trigonal TaNbW4 (P-3m1, trigonal) was studied in PET-MAD-S 1.6 (machine-learned potential), where its cell volume equals 99.48 Å³ and its number of formula units Z equals 1.

Within r2SCAN meta-GGA, monoclinic BaSrPt2Al3 (Cm, monoclinic) is found to have a cell volume of 325.1 Å³ and a number of formula units Z of 2.

Within r2SCAN meta-GGA, KAgAu2Zn2 (Cmmm) is found to have a cell volume of 247.2 Å³ and a number of atoms in the cell of 12.

Within r2SCAN meta-GGA, monoclinic Ba2MgO2Cl2 (C2/m, monoclinic) is found to have a cell volume (14 atoms) of 318.2 Å³.